## ScZr₂Al₆ [P6/mmm, hexagonal]
r2SCAN results
density of states within about 0.2 eV of the Fermi level: 0.340 states/eV per atom

## Pt₃Ga [Pm3̄m, cubic], lattice fixed to that of Pt₃Pb
LDA results
density of states within about 0.2 eV of the Fermi level: 0.816 states/eV per atom
mean Fermi velocity: 3.026 10⁵ m/s